DFT results

| Compound | Symmetry | Method | Remark | Total spin moment per formula unit [μB] |
|---|---|---|---|---|
| Heusler MoCo₂Si | - | WC | another spin order may be lower | 2.37 |
| EuHCl | P4/nmm | r2SCAN | - | 7.00 |
| Al8 Hf1 Mn4 Sc1 | P4/mmm, tetragonal | rVV10 | another spin order may be lower | 7.17 |
| CuV2O6 | P-1 | HSE06 | the magnetic order is undecided | 1.00 |
| Ag2 Gd1 Si2 | I4/mmm, tetragonal | r2SCAN | - | 0.00 |
| Cl3 Li1 Sc1 | C2/c, monoclinic | r2SCAN | - | 0.00 |
| Ga5 Sc2 Zn1 | Pbam, orthorhombic | r2SCAN | - | 0.00 |
| Na1 Nd1 O6 Ti2 | P2₁/m, monoclinic | r2SCAN | 4f moments left out | 0.00 |
| As1 Cr1 Cs1 | P4/nmm, tetragonal | r2SCAN | - | 4.00 |
| O4 Pb1 Ti1 | P2/c, monoclinic | HSE06 | - | 0.00 |
| Mo1 Nb1 O4 | I4̄m2, tetragonal | PBE | another spin order may be lower | 2.70 |
| A15 Ti₃Ir | - | r2SCANh | - | 1.26 |
| Ba1 C1 Ru2 Si1 | Cmcm, orthorhombic | PBEsol | - | 0.00 |
| TiVS2Te2 | P3m1 | PBE+D3(BJ) | - | 0.44 |
| Fe2 Ir4 Ni3 | C2/m, monoclinic | r2SCAN | not the ground state | 7.01 |
| Sc2MnFe3 | P63/mmc | r2SCAN | - | 0.00 |
| Cu1 Ni4 Pd5 | P4/m, tetragonal | r2SCAN | - | 4.94 |
| Mn1 N8 Na4 Np3 | P1̄, triclinic | r2SCAN | - | 6.00 |
| Ca2 In1 N1 | Cmcm, orthorhombic | PBEsol | - | 0.00 |
| cubic BaFeO3 | Pm-3m | PBEsol | - | 3.51 |
| Co1 Ge2 Hf1 Y1 | I4̄m2, tetragonal | PBEsol | - | 0.23 |
| Cu3 S1 Ta1 Te3 | R3m, rhombohedral | r2SCAN+rVV10 | - | 0.00 |
| MnSn | P213 | r2SCAN | another spin order may be lower | 3.55 |
| C16H12Cl2CuN2O6 | P-1 | r2SCAN+rVV10 | - | 0.00 |
| Al1 Co1 Ru1 Si1 | P2₁, monoclinic | r2SCAN | - | 0.00 |
| La3 Ni1 | Pnma, orthorhombic | r2SCAN | the magnetic order is undecided | 0.37 |
| Co2 Ni3 Si3 V4 | Amm2, orthorhombic | r2SCAN | - | 1.37 |
| F6 Mn1 Pd2 | P4₂/mnm, tetragonal | r2SCAN | the magnetic order is undecided | 1.00 |
| Cd3 Cl10 Zn2 | R3̄m, rhombohedral | r2SCAN | - | 0.00 |
| Bi2 Fe1 O8 Rh1 | Cmmm, orthorhombic | r2SCAN | another spin order may be lower | 5.00 |
| Co2 Fe1 | I4/mmm, tetragonal | PBE | - | 5.76 |
| Ni2 Rh1 Sb3 Y3 | Imm2, orthorhombic | PBEsol | - | 0.00 |